First-principles data

half-Heusler NbRuSb (F-43m), Ge on Sb's site, in the growth that favours it most; r²SCAN with HSE06 band edges; formation energy E<sub>f</sub> of the defect with charge 0 for a Fermi level at the top of the valence band 0.96 eV; formation energy E<sub>f</sub> of the defect with charge -1 for a Fermi level at the top of the valence band 0.97 eV
CdSbS<sub>2</sub>Cl (Pnma, #62), S-site F (F<sub>S</sub>), site 4c at 0.05 0.25 0.61, in the growth that favours it most; r²SCAN with HSE06 band edges (remark: further charges may be stable); formation energy E<sub>f</sub> of the defect with charge +1 for a Fermi level at the top of the valence band -0.84 eV; formation energy E<sub>f</sub> of the defect with charge -1 for a Fermi level at the top of the valence band 2.98 eV
zinc oxide (ZnO) (P6<sub>3</sub>mc, #186), native O interstitial (O<sub>i</sub>), in the growth that favours it most; r²SCAN with HSE06 band edges; formation energy E<sub>f</sub> of the defect with charge +1 for a Fermi level at the top of the valence band 2.27 eV; formation energy E<sub>f</sub> of the defect with charge 0 for a Fermi level at the top of the valence band 3.14 eV; formation energy E<sub>f</sub> of the defect with charge -1 for a Fermi level at the top of the valence band 5.80 eV; formation energy E<sub>f</sub> of the defect with charge -2 for a Fermi level at the top of the valence band 8.32 eV
orthorhombic MgSiN2 (Pna21), P on Si's site, in the growth that favours it most; r²SCAN with HSE06 band edges; formation energy E<sub>f</sub> of the defect with charge +1 for a Fermi level at the top of the valence band -2.63 eV; formation energy E<sub>f</sub> of the defect with charge -1 for a Fermi level at the top of the valence band 7.34 eV
arsenic triselenide (As<sub>2</sub>Se<sub>3</sub>) (C2/m, #12), Se vacancy (V<sub>Se</sub>), site 4i at 0.47 0 0.71, in the growth that favours it most; r²SCAN+rVV10 with HSE06 band edges (remark: further charges may be stable); formation energy E<sub>f</sub> of the defect with charge +2 for a Fermi level at the top of the valence band 0.17 eV; formation energy E<sub>f</sub> of the defect with charge +1 for a Fermi level at the top of the valence band 0.83 eV; formation energy E<sub>f</sub> of the defect with charge 0 for a Fermi level at the top of the valence band 1.20 eV
β-silicon nitride (P6<sub>3</sub>/m, #176), native N interstitial (N<sub>i</sub>), in the growth that favours it most; r²SCAN with HSE06 band edges; formation energy E<sub>f</sub> of the defect with charge -3 for a Fermi level at the top of the valence band 15.81 eV
stannite ZnCu<sub>2</sub>SiTe<sub>4</sub> (I-42m, #121), Zn-on-Cu antisite (Zn<sub>Cu</sub>), in the growth that favours it most; r²SCAN+rVV10 with HSE06 band edges (remark: further charges may be stable); formation energy E<sub>f</sub> of the defect with charge +1 for a Fermi level at the top of the valence band 0.13 eV; formation energy E<sub>f</sub> of the defect with charge 0 for a Fermi level at the top of the valence band 1.15 eV
dibarium silicide (Ba<sub>2</sub>Si) (Pnma, #62), Si-site P (P<sub>Si</sub>), in the growth that favours it most; r²SCAN with HSE06 band edges (remark: further charges may be stable); formation energy E<sub>f</sub> of the defect with charge +1 for a Fermi level at the top of the valence band -0.20 eV; formation energy E<sub>f</sub> of the defect with charge 0 for a Fermi level at the top of the valence band 0.10 eV
Na2PtH6 (Fm-3m), Li on Na's site, in equilibrium with the phases into which the crystal would decompose; r²SCAN with HSE06 band edges (remark: further charges may be stable); formation energy E<sub>f</sub> of the defect with charge 0 for a Fermi level at the top of the valence band 0.42 eV
Mg<sub>2</sub>AsN<sub>3</sub> (Cmc2<sub>1</sub>, #36), native As interstitial (As<sub>i</sub>), in equilibrium with the phases into which the crystal would decompose; r²SCAN with HSE06 band edges (remark: further charges may be stable); formation energy E<sub>f</sub> of the defect with charge -1 for a Fermi level at the top of the valence band 9.58 eV; formation energy E<sub>f</sub> of the defect with charge -2 for a Fermi level at the top of the valence band 13.96 eV
h-boron nitride, Si interstitial (Si<sub>i</sub>), in the growth that favours it most; r²SCAN+rVV10 with HSE06 band edges; formation energy E<sub>f</sub> of the defect with charge +1 for a Fermi level at the top of the valence band 3.90 eV; formation energy E<sub>f</sub> of the defect with charge 0 for a Fermi level at the top of the valence band 6.45 eV; formation energy E<sub>f</sub> of the defect with charge -1 for a Fermi level at the top of the valence band 10.31 eV; formation energy E<sub>f</sub> of the defect with charge -2 for a Fermi level at the top of the valence band 15.12 eV
lithium orthothioborate (Li<sub>3</sub>BS<sub>3</sub>) (Pnma, #62), S-site Cl (Cl<sub>S</sub>), site 8d at 0.08 0.59 0.24, in the growth that favours it most; r²SCAN with HSE06 band edges; formation energy E<sub>f</sub> of the defect with charge +1 for a Fermi level at the top of the valence band -0.35 eV; formation energy E<sub>f</sub> of the defect with charge 0 for a Fermi level at the top of the valence band 2.56 eV; formation energy E<sub>f</sub> of the defect with charge -1 for a Fermi level at the top of the valence band 5.83 eV